compound & space group & system & method & remark & result \\
\hline
monoclinic zirconium(IV) oxide & No. 14 & complex of zirconium-site strontium and interstitial fluorine & HSE06 & Sr_Zr–F_i(0) can rearrange into a lower defect; the host may rearrange around Sr_Zr–F_i(0); Sr_Zr–F_i(-1) can rearrange into a lower defect; the host may rearrange around Sr_Zr–F_i(-1); Sr_Zr–F_i can rearrange into a lower defect & trap level Et − Ev (0/-) 0.69 eV; trap depth Ec − Et (0/-) 4.52 eV \\
cubic scandium sesquioxide & No. 206 & complex of scandium-site aluminum and a scandium-site vacancy & r²SCAN & the host may rearrange around Al_Sc–v_Sc(+1) & trap level Et − Ev (+/0) 0.32 eV \\
zinc monoxide & - & complex of zinc-site copper and zinc-site sodium & HSE06 & - & trap level Et − Ev (0/-) 0.70 eV; trap depth Ec − Et (0/-) 1.83 eV \\
K5AgO2S & No. 123 & silver-site strontium & r2SCAN+rVV10 with HSE06 band edges & - & trap level Et − Ev (+/0) 1.91 eV; trap depth Ec − Et (+/0) 1.03 eV \\
hafnium(IV) sulfide & No. 166 & hafnium-site tantalum & HSE06 & further charges may be stable & trap level Et − Ev (+/0) 1.32 eV; trap depth Ec − Et (+/0) 0.49 eV \\
LaNbO4 & I41/a & Nb on La's site & HSE06 & - & trap level Et − Ev (2+/+) 2.94 eV; trap depth Ec − Et (2+/+) 2.83 eV; trap level Et − Ev (+/0) 4.12 eV; trap depth Ec − Et (+/0) 1.66 eV \\
hexagonal boron nitride & - & boron-site magnesium & r²SCAN & - & trap level Et − Ev (+/0) 0.57 eV; trap level Et − Ev (0/-) 1.53 eV \\
CrVO4-type indium orthophosphate & - & indium-site neodymium & r2SCAN with HSE06 band edges & 4f levels left out & trap level Et − Ev (+/0) 0.85 eV; trap depth Ec − Et (+/0) 3.61 eV \\
ScAsS3 & No. 62 & sulfur antisite on the arsenic site & r2SCAN+rVV10 with HSE06 band edges & - & trap level Et − Ev (+/0) 0.57 eV; trap depth Ec − Et (+/0) 1.02 eV; trap level Et − Ev (0/-) 0.71 eV; trap depth Ec − Et (0/-) 0.88 eV \\
lead(II) titanate & No. 15 & lead-site vacancy & HSE06 & further charges may be stable & trap level Et − Ev (2+/2-) 1.09 eV; trap depth Ec − Et (2+/2-) 2.76 eV \\
AuAsO4 & No. 15 & arsenic-site molybdenum & HSE06 & - & trap level Et − Ev (+/0) 2.24 eV; trap depth Ec − Et (+/0) 1.48 eV; trap level Et − Ev (0/-) 3.42 eV; trap depth Ec − Et (0/-) 0.30 eV \\
C16H12K2O6 & No. 14 & oxygen-site fluorine, at (0.08, 0.66, 0.32) on a 4e lattice site & r2SCAN+rVV10 with HSE06 band edges & - & trap level Et − Ev (+/0) 2.68 eV; trap depth Ec − Et (+/0) 2.02 eV; trap level Et − Ev (0/-) 4.68 eV; trap depth Ec − Et (0/-) 0.03 eV \\
Cu2MgSnTe4 & No. 121 & magnesium-site lithium & r2SCAN+rVV10 with HSE06 band edges & - & trap level Et − Ev (0/-) 0.06 eV; trap depth Ec − Et (0/-) 0.88 eV \\
aluminum orthoarsenate & No. 152 & oxygen self-interstitial & HSE06 & - & trap level Et − Ev (+/0) 1.65 eV; trap depth Ec − Et (+/0) 4.64 eV; trap level Et − Ev (0/-) 3.70 eV; trap depth Ec − Et (0/-) 2.58 eV; trap level Et − Ev (-/2-) 4.15 eV; trap depth Ec − Et (-/2-) 2.13 eV \\
Sr3Sc2O6 & I4/mmm & Li on Sr's site, site 4e at 0 0 0.18 & DD-RSH-CAM & further charges may be stable & trap level Et − Ev (+/-) 1.53 eV; trap depth Ec − Et (+/-) 3.99 eV \\
zincblende magnesium selenide & - & magnesium-site cobalt & r2SCAN+rVV10 with HSE06 band edges & further charges may be stable & trap level Et − Ev (+/0) 0.47 eV; trap depth Ec − Et (+/0) 3.20 eV; trap level Et − Ev (0/-) 3.21 eV; trap depth Ec − Et (0/-) 0.45 eV \\
cristobalite-like germanium(IV) selenide & No. 122 & selenium antisite on the germanium site & DD-RSH-CAM & - & trap level Et − Ev (2+/0) 0.96 eV; trap depth Ec − Et (2+/0) 2.03 eV; trap level Et − Ev (0/-) 1.83 eV; trap depth Ec − Et (0/-) 1.17 eV; trap level Et − Ev (-/2-) 2.22 eV; trap depth Ec − Et (-/2-) 0.78 eV \\
CsSmSiS4 & No. 19 & cesium antisite on the samarium site & HSE06 & 4f levels left out & trap level Et − Ev (-/2-) 1.11 eV; trap depth Ec − Et (-/2-) 2.71 eV \\
tetragonal strontium hafnium oxide & No. 140 & hafnium-site vacancy & r2SCAN with HSE06 band edges & The perfect crystal gains by a distortion that a defect or a carrier set off in another calculation, so it is probably unstable at 0 K, and these numbers are for the undistorted form & trap level Et − Ev (0/4-) 1.63 eV; trap depth Ec − Et (0/4-) 4.10 eV \\
CaAlO(BO3) & No. 37 & calcium-site lithium & HSE06 & further charges may be stable & trap level Et − Ev (+/0) 1.16 eV; trap depth Ec − Et (+/0) 5.43 eV; trap level Et − Ev (0/-) 1.22 eV; trap depth Ec − Et (0/-) 5.37 eV \\
lutetium monosilicate & No. 14 & silicon-site arsenic & HSE06 & - & trap level Et − Ev (+/-) 3.78 eV; trap depth Ec − Et (+/-) 2.56 eV \\
tetragonal yttrium orthoniobate & - & yttrium self-interstitial & HSE06 & - & trap level Et − Ev (3+/2+) 3.33 eV; trap depth Ec − Et (3+/2+) 2.12 eV \\
beta-gallium sesquioxide & No. 12 & complex of oxygen-site sulfur and a gallium self-interstitial & PBE0 & S_O–Ga_i(+5) may not be converged; S_O–Ga_i(+3) may not be converged & trap level Et − Ev (5+/3+) 1.29 eV \\
Sr3CaO4 & Cmmm & interstitial H & r2SCAN with HSE06 band edges & - & trap level Et − Ev (+/-) 3.36 eV; trap depth Ec − Et (+/-) 1.45 eV \\
Ba2P2TeO9 & No. 2 & oxygen-site vacancy, Wyckoff position 2i (0.47, 0.7, 0.81) & DD-RSH-CAM & - & trap level Et − Ev (2+/+) 3.91 eV; trap depth Ec − Et (2+/+) 3.17 eV; trap level Et − Ev (+/0) 4.40 eV; trap depth Ec − Et (+/0) 2.69 eV \\
YScO2Se & No. 11 & yttrium antisite on the scandium site & r2SCAN with HSE06 band edges & - & trap level Et − Ev (+/0) 0.03 eV; trap depth Ec − Et (+/0) 3.22 eV \\
gallium mononitride & - & complex of gallium-site carbon and nitrogen-site phosphorus & HSE06 & C_Ga–P_N(+5) may not be converged; C_Ga–P_N(+1) can rearrange into a lower defect; C_Ga–P_N can rearrange into a lower defect & trap level Et − Ev (5+/+) 0.38 eV; trap depth Ec − Et (5+/+) 2.82 eV \\
2H-WSe2 & P63/mmc & H on Se's site & r2SCAN+rVV10 with HSE06 band edges & - & trap level Et − Ev (+/0) 0.44 eV; trap depth Ec − Et (+/0) 1.06 eV; trap level Et − Ev (0/-) 1.01 eV; trap depth Ec − Et (0/-) 0.49 eV \\
Ag2In2Te3S & No. 5 & tellurium-site vacancy, Wyckoff position 2a (0, 0.73, 0) & HSE06 & further charges may be stable & trap level Et − Ev (2+/0) 0.29 eV; trap depth Ec − Et (2+/0) 0.77 eV \\
Ba3W2O9 & No. 167 & oxygen-site carbon, at (-0.0, 0.16, 0.09), Wyckoff 36f & HSE06 & further charges may be stable & trap level Et − Ev (4+/3+) 2.50 eV; trap depth Ec − Et (4+/3+) 2.51 eV; trap depth Ec − Et (3+/2+) 2.47 eV; trap level Et − Ev (2+/+) 2.96 eV; trap depth Ec − Et (2+/+) 2.05 eV; trap level Et − Ev (+/2-) 3.17 eV \\
InAlTe3 & No. 9 & indium-site dysprosium & r2SCAN+rVV10 with HSE06 band edges & 4f levels left out & trap level Et − Ev (0/2-) 1.36 eV; trap depth Ec − Et (0/2-) 0.24 eV \\
InAlSb2 & R3m & Si on Al's site & r2SCAN+rVV10 with HSE06 band edges & - & trap level Et − Ev (+/0) 0.99 eV; trap depth Ec − Et (+/0) 0.17 eV \\